Calculated properties

Mg2TiNbO6 (R3, No. 146) by MACE-MPA-0 (machine-learned potential) => cell volume V (hexagonal axes, Z = 3) 330.2 Å³
Co2Cu2Ni (P-1, No. 2) by EAM (force field) => cell volume V 56.64 Å³, number of formula units Z 1
GdY3RuCl5 (P1, No. 1) by r2SCAN+U => cell volume V (Z = 4) 1087 Å³, volume per atom 27.17 Å³
C4H6N4O3S2 (P-1, No. 2) by r2SCAN+D3(BJ) => cell volume V (Z = 2) 397.5 Å³, volume per atom 10.46 Å³
LaTaTe4 (Cmc21) by SG4 (remark: doubtful: it relaxed to a cell whose proportions differ from the given one's by over 8%) => cell volume V (Z = 4) 717.8 Å³, volume per atom 29.91 Å³
ordered Ge0.5Si0.5O2 (P2/c, No. 13) by r2SCAN => cell volume V (12 atoms) 100.7 Å³, volume per atom 8.392 Å³
HfZr3N4 (P-3m1) by PBEsol => cell volume V 186.9 Å³, number of formula units Z 2
ordered Sn0.3Ge0.1Si0.6 (R3m, No. 160) by PBEsol => cell volume V (hexagonal axes) 729.2 Å³, number of atoms in the cell 30, volume per atom 24.31 Å³
Mo2IrB2 (P4/mbm, No. 127) by PBE => cell volume V 113.6 Å³, number of atoms in the cell 10
CSi11 (P3m1) by PBEsol => cell volume V (Z = 1) 220.5 Å³
SrAl2B2O7 (R32) by PBEsol => cell volume V (hexagonal axes) 503.1 Å³, number of atoms in the cell 36
L21 YAg2In by PBEsol => cell volume V (Z = 4) 325.6 Å³
Mg2Hg (P4/nmm, No. 129) by revTPSS => cell volume V (Z = 2) 131.2 Å³
La2Pd3Ga2 (Cmcm, No. 63) by r2SCAN => cell volume V 593.3 Å³, number of formula units Z 4
lithium orthothiostannate (I-42m, No. 121) by WC => cell volume V 384.6 Å³, number of atoms in the cell 18
Sc2RuAu (Fm-3m, No. 225) by r2SCAN => cell volume V 284.2 Å³, number of formula units Z 4, volume per atom 17.76 Å³